Task: estimate the r2SCAN meta-GGA result for Ta2NiAs in Amm2, orthorhombic.
Answer: electric field gradient Vzz at Ni -2.32 ×10²¹ V/m², nickel electric field gradient (EFG) asymmetry parameter 0.74, Ni quadrupolar coupling constant CQ (absolute value) 9.08 MHz, highest ν_NQR(Ni) 4.94 MHz, electric field gradient Vzz at As 3.55 ×10²¹ V/m² and arsenic electric field gradient (EFG) asymmetry parameter 0.66